We ran r²SCAN on the (001) surface of UAs2 (P4/nmm) (ending in As over U) and found that its work function is 4.94 eV.